r2SCAN, static, by perturbation theory gives CsLiBe2I3BrCl2 (C2) a directional maximum of static d_SHG for like polarizations of 0.54 pm/V and a static Kurtz–Perry coefficient dKP of 0.35 pm/V.